- HgZnS2 (space group P3m1, No. 156): LDA unit cell volume (4 atoms) 86.13 Å³
- U2Cu4Bi5 (space group I4/mmm, No. 139): PET-OMat-S (machine-learned potential) (remark: not the ground state) unit cell volume 517.4 Å³, number of formula units Z 2
- SiO2 (space group Pnma, No. 62): rigid-ion Morse (force field) volume of the conventional unit cell (Z = 4) 111.7 Å³
- SiSn (space group R-3m): WC unit cell volume (hexagonal axes) 325.7 Å³, number of formula units Z 6, volume per atom 27.14 Å³
- Hg3Pb2Se5 (space group R3m, No. 160): optPBE-vdW unit cell volume (hexagonal axes, Z = 3) 1043 Å³
- Sr4As2HBr (space group R-3m, No. 166): r2SCAN unit cell volume (hexagonal axes) 728.1 Å³, number of formula units Z 3
- BaPtCd (space group Pnma, No. 62): r2SCAN unit cell volume (12 atoms) 318.4 Å³
- InAl2P3 (space group Imm2): PBEsol cell volume 263.3 Å³, number of formula units Z 2, volume per atom 21.94 Å³
- LaPbAlTiO6 (space group F-43m, No. 216): PBEsol volume of the conventional unit cell 455.1 Å³, number of formula units Z 4
- IrSbTe (space group P213, No. 198): r2SCAN cell volume V 268.0 Å³, number of formula units Z 4, volume per atom 22.33 Å³
- BaCa3O4 (space group Cmmm): vdW-DF2 volume of the conventional unit cell 269.2 Å³, number of formula units Z 2
- wurtzite AlSb (space group P63mc, No. 186): PBE cell volume V (Z = 2) 121.0 Å³
- CsCP (space group R3m, No. 160): LAK conventional cell volume (hexagonal axes, 9 atoms) 363.3 Å³
- InGa2PAs2 (space group P3m1): r2SCAN volume of the unit cell 142.4 Å³, number of atoms in the cell 6
- InSnSb (space group P3m1, No. 156): HSEsol+SOC volume of the conventional unit cell 84.59 Å³, number of atoms in the cell 3, volume per atom 28.20 Å³
- AlZr2Se6 (space group R-3m, No. 166): r2SCAN+rVV10 unit cell volume (hexagonal axes, 54 atoms) 1325 Å³
- LaMn4As12 (space group Im-3, No. 204): r2SCAN cell volume V (Z = 2) 651.8 Å³
- Rb3BrF2 (space group P-3m1, No. 164): r2SCAN cell volume (6 atoms) 165.3 Å³, volume per atom 27.55 Å³
- Na2Ca2Ta3O10 (space group I4/mmm): r2SCAN volume of the unit cell (34 atoms) 443.0 Å³, volume per atom 13.03 Å³
- AuLi (space group P213, No. 198): r2SCAN+SOC unit cell volume 120.7 Å³, number of atoms in the cell 8
- Cu5Ge (space group R32, No. 155): r2SCAN cell volume V (hexagonal axes) 216.1 Å³, number of formula units Z 3
- Y2AlVO7 (space group Cm, No. 8): PBEsol unit-cell volume (22 atoms) 305.8 Å³
- Lu2BiSbO6 (space group R3, No. 146): MACE-MPA-0 (machine-learned potential) cell volume (hexagonal axes, 30 atoms) 494.5 Å³, volume per atom 16.48 Å³
- Ta2CrCo (space group P4/mmm, No. 123): vdW-DF volume of the unit cell 59.85 Å³, number of formula units Z 1
- Zr2PSe2 (space group R-3m, No. 166): r2SCAN+rVV10 cell volume V (hexagonal axes, Z = 3) 336.1 Å³, volume per atom 22.41 Å³
- FrBiBr6 (space group R-3, No. 148): PBEsol cell volume (hexagonal axes) 845.9 Å³, number of formula units Z 3
- YGaTe2 (space group Amm2, No. 38): LDA volume of the unit cell 199.4 Å³, number of atoms in the cell 8
- ThMnNi4 (space group Pmma, No. 51): r2SCAN unit cell volume (12 atoms) 173.5 Å³
- MgCrTeO6 (space group P312, No. 149): HSEsol unit-cell volume (Z = 1) 94.82 Å³
- Cs2P3 (space group Fmmm, No. 69): PET-OMat-S (machine-learned potential) cell volume 1505 Å³, number of atoms in the cell 40, volume per atom 37.61 Å³
- Cu3BiSe4 (space group P-43m, No. 215): PBEsol conventional cell volume 183.0 Å³, number of atoms in the cell 8
- CsTaF6 (space group Cmmm, No. 65): r2SCAN cell volume 307.4 Å³, number of formula units Z 2, volume per atom 19.21 Å³